Simulation summary

Mn$_{5}$Mo$_{2}$SiB$_{2}$ (No. 127); r2SCAN; total spin moment 0.00 μB/formula unit
Fe-microcline (FeKSi$_{3}$O$_{8}$); r2SCAN+U; net moment 0.00 μB/formula unit
InRhNiNb (No. 216); r2SCAN; magnetic moment per formula unit 0.98 μB
BiBO$_{3}$ (No. 167); HSE06; net moment 0.00 μB/formula unit
Sn2TeO7 (C2221); r2SCAN; magnetic moment 0.00 μB per formula unit
PtFe$_{4}$ (No. 166); r2SCAN; total magnetic moment 12.2 μB/formula unit
zircon-type VPrO$_{4}$; r2SCAN (remark: 4f moments left out); net moment per formula unit 0.00 μB
Sn$_{4}$Ni$_{5}$Hf$_{4}$ (No. 160); PBEsol; magnetic moment 0.00 μB per formula unit
TiNi$_{2}$Si (No. 225); r2SCAN; net moment 0.00 μB per formula unit
Cr$_{2}$F$_{7}$ (No. 74); r2SCAN+U; net magnetic moment 0.00 μB/formula unit
BeCu$_{2}$SiTe$_{4}$ (No. 82); r2SCANh; magnetic moment 0.00 μB per formula unit
Hg$_{3}$MgSe$_{4}$ (No. 115); r2SCAN+rVV10; total spin moment 0.00 μB/formula unit